DFT results

[vdW-DF-cx] Ti2WRh (space group P4/mmm): unit cell volume (Z = 1) = 59.98 Å³
[MACE-MPA-0 (machine-learned potential)] NbTaC2 (space group R-3m): unit-cell volume (hexagonal axes) = 135.9 Å³, number of formula units Z = 3, volume per atom = 11.32 Å³